Computed values

According to r2SCAN and r2SCAN+rVV10, In$_{2}$Se$_{5}$ (space group Cc) (remark: signs depend on the cell's orientation) has a linear electro-optic coefficient r$_{11}$ of 9.52 pm/V, a linear electro-optic coefficient r$_{31}$ of -2.45 pm/V, a linear electro-optic coefficient r$_{53}$ of -1.09 pm/V, a linear electro-optic coefficient r$_{23}$ of 0.84 pm/V, a linear electro-optic coefficient r$_{21}$ of -0.67 pm/V and a linear electro-optic coefficient r$_{62}$ of 0.57 pm/V.
At the DFT-r2SCAN level, Ti2Ta3Al3 (space group Pmmm) shows a resistivity–mean free path product along the worst axis of 15.9 ×10⁻¹⁶ Ω m².
At the DFT-r2SCAN level, SrAg$_{11}$Zn (space group C2/m) shows a resistivity–mean free path product along the worst axis of 16.3 ×10⁻¹⁶ Ω m².
According to DFT-r2SCAN, Sc2W2C3 (space group C2/m) has a mean Sc Bader volume of 9.7 Å3, a mean W Bader volume of 16.8 Å3 and a mean C Bader volume of 12.5 Å3.